Computed values

* HfZrCo2Zn (Imm2): r²SCAN E_f -0.28 eV per atom
* ordered Ba2.5Sr0.5Ga2 (C2/m): r²SCAN (remark: metallic, and in good metals electrons carry most of the heat) bulk-to-shear modulus ratio 1.29, speed of sound (longitudinal) 2.27 km s⁻¹, vt 1.40 km s⁻¹, Debye velocity 1.55 km s⁻¹, T_Debye 131 K, minimum phonon thermal conductivity 0.23 W/(m·K)
* NaAcSe2 (R-3m): r2SCAN+rVV10 6d orbital population per Ac atom (occupied states) 1.8, 5f orbital population per Ac atom (occupied states) 0.5, occupied Ac 5f band center relative to the valence band maximum -1.79 eV, 4p orbital population per Se atom (occupied states) 4.8, occupied Se 4p band center relative to the valence band maximum -1.11 eV
* ZrAu2 (P6/mmm): r²SCAN 4d orbital population per Zr atom (occupied states) 3.2, band center ε_4d − EF of occupied Zr states -2.08 eV, 5d orbital population per Au atom (occupied states) 9.6, band center ε_5d − EF of occupied Au states -4.78 eV
* NbO (Pm-3m): r²SCAN L* 81, a* value -8, CIE 1976 b* coordinate 7, C* 11
* Al2B3N5 (I-4m2), at 4 GPa: HSE06+BSE binding energy of the first direct exciton 0.329 eV, refractive index n at 589 nm with electron-hole interaction 2.103
* Fe2Pt2Ni3 (C2/m), (100)-oriented surface, 8.1 Å film: PBEsol+DMFT maximum dynamically screened moment of a d shell in the paramagnetic state 2.829 μB, largest equal-time local magnetic moment of any d shell 2.965 μB
* ordered BeSe0.5S0.5 (P-4m2): r2SCAN with spin–orbit coupling r²SCAN bandgap including SOC 2.87 eV
* P42/mnm TaO2(100) on P63/mmc Ti2AlN(0001): r2SCAN+rVV10 interface separation energy 3.93 J m⁻², minimum interfacial distance 2.13 Å, contact potential difference Φ(TaO2) − Φ(Ti2AlN) -0.923 eV
* AgInSn (P1): r²SCAN calculated energy band gap 0.00 eV
* CsZnH3 (P21/c): r²SCAN energy offset between the first and second valence bands 0.16 eV
* barium tetrafluoroborate (R-3m): r2SCAN shifted to the HSE06 gap index of refraction at 589 nm for light polarized perpendicular to the c-axis 1.41, index of refraction along c at a wavelength of 589 nm 1.42
* Ba3IrO6 (C2/m), (11-1) surface: r²SCAN E_surf 0.78 J m⁻²
* CsGaTe2 (C2/c): r2SCAN+rVV10 shifted to the HSE06 gap n(589 nm, E ⊥ ab) 2.57, n (E ∥ b, λ = 589 nm) 2.72, index of refraction along a at a wavelength of 589 nm 2.72
* interface between Sn(100) and Si2N2O(010): r2SCAN+rVV10 with HSE06 band edges barrier height ΦBn 4.16 eV
* NiPtCu8 (P2/m): PBEsol bulk modulus B 187 GPa